Li2CoO3 [Fddd]
functional: r2SCAN+U
density: 4.22 g/cm³
energy above competing phases: -9 meV/atom

Ba2Pt [P42/mnm]
functional: rev-vdW-DF2
density: 6.11 g/cm³
energy above competing phases: -12 meV/atom
states at Fermi level: 0.35 per eV per atom

LiCuO2 [C2/m]
functional: r2SCAN+rVV10
density: 4.66 g/cm³
energy above competing phases: 30 meV/atom
cohesive energy: 4.15 eV/atom

Th4MoRuC4 [Cmmm]
functional: r²SCAN
density: 10.45 g/cm³
energy above competing phases: 150 meV/atom
cohesive energy: 6.89 eV/atom
states at Fermi level: 0.45 per eV per atom

NbVB2 [Amm2]
functional: r²SCAN
density: 6.69 g/cm³
energy above competing phases: 51 meV/atom
cohesive energy: 6.70 eV/atom
states at Fermi level: 0.27 per eV per atom

ordered Hg0.25Mg0.375Zn0.375S0.5Se0.5 [P1]
functional: GGA-PBE
density: 4.704 g/cm³
mean distance to the nearest neighbour: 2.443 Å
lattice constant a: 7.112 Å
lattice constant b: 8.225 Å
lattice constant c: 8.234 Å
mean distance from Zn to its 4 nearest neighbours: 2.443 Å

monoclinic Cu2SiS3 [Cc]
functional: r²SCAN
density: 3.99 g/cm³
energy above competing phases: 6 meV/atom
cohesive energy: 4.10 eV/atom
expt.: density 3.63 g/cm³ (low-temperature)

ordered Na0.5Li0.5YO2 [C2]
functional: r²SCAN
density: 4.29 g/cm³
cohesive energy: 5.87 eV/atom